| formula | space group | method | remark | result |
|---|---|---|---|---|
| rocksalt ZrC | - | r2SCAN meta-GGA | - | cell volume 104.6 Å³; number of formula units Z 4 |
| Ba3TaTi2O9 | #65 | GGA-PBEsol | - | cell volume 387.1 Å³; number of atoms in the cell 30 |
| ZnMoO4 | C2/c | r2SCAN+rVV10 | - | cell volume (Z = 4) 280.3 Å³ |
| AuAg4In | #156 | GGA-PBEsol | - | cell volume 106.0 Å³; number of atoms in the cell 6 |
| ordered Zr0.5Ti0.5N | #12 | r2SCAN meta-GGA | - | cell volume (8 atoms) 86.28 Å³; volume per atom 10.79 Å³ |
| rhombohedral perovskite LaCoO3 | - | r2SCAN+U | - | cell volume (hexagonal axes, Z = 6) 347.1 Å³ |
| CrFe5Al2 | #139 | GGA-PBEsol | - | cell volume 175.6 Å³; number of atoms in the cell 16; volume per atom 10.98 Å³ |
| Ca2MnBiO6 | C2/m | GGA-PBEsol | not the ground state | cell volume (Z = 2) 245.9 Å³ |